First-principles data

compound, symmetry, case, method, Seebeck coefficient α for a doping density of 1e+18/cm³ at 300 K [μV K⁻¹], Seebeck coefficient α for a doping density of 1e+19/cm³ at 300 K [μV K⁻¹], Seebeck coefficient α for a doping density of 1e+20/cm³ at 300 K [μV K⁻¹], Seebeck coefficient α for a doping density of 1e+21/cm³ at 300 K [μV K⁻¹]
La2YSbO7, Imma, valence-band holes, r2SCAN + spin-orbit coupling, 561, 364, 180, 54
BaAsF, Cmcm, electrons, HSE06 + spin-orbit coupling, -1, -2, -6, -1